Formula	Symmetry	Functional	Remark	Result
Nb3N2	Immm	r2SCAN meta-GGA	-	unit cell volume (10 atoms) 123.7 Å³
Cd4TeSe3	P-43m	r2SCAN+rVV10	-	unit cell volume (8 atoms) 239.0 Å³
orthorhombic vanadium pentoxide	Pnma, orthorhombic	r2SCAN meta-GGA	-	unit cell volume (Z = 4) 358.1 Å³; volume per atom 12.79 Å³
cubic GaRe	P213, cubic	MS1	-	unit cell volume (Z = 4) 114.5 Å³
trigonal TiTa4VC6	P-3m1, trigonal	MS-PBEl	-	unit cell volume 127.3 Å³; number of atoms in the cell 12
monoclinic Ti5ZrN6	C2/m, monoclinic	DFT (PBE)	-	unit cell volume (24 atoms) 241.1 Å³
orthorhombic CuTlO	Cmcm, orthorhombic	SevenNet-0 (machine-learned potential)	doubtful: it relaxed to a cell whose proportions differ from the given one's by over 8%	unit cell volume 237.8 Å³; number of formula units Z 4; volume per atom 19.82 Å³
rhombohedral calcium chloride	R-3m, rhombohedral	r2SCAN+D4	-	unit cell volume (hexagonal axes, 9 atoms) 247.7 Å³
VIr3	Pm-3m	r2SCAN meta-GGA	-	unit cell volume (4 atoms) 55.28 Å³; volume per atom 13.82 Å³
HgTi4WF4	Cm	r2SCAN+rVV10	-	unit cell volume (20 atoms) 289.8 Å³; volume per atom 14.49 Å³
ScGaSb2	R-3m	DFT (PBEsol)	-	unit cell volume (hexagonal axes) 287.3 Å³; number of formula units Z 3
trigonal CdHfCs2Br6	P-3m1, trigonal	DFT (PBEsol)	-	unit cell volume (10 atoms) 332.2 Å³